DFT results

formula  symmetry  method  largest atomic spin magnetic moment [μB]
trigonal Ca2MnI6  P-31m  HSE06  4.554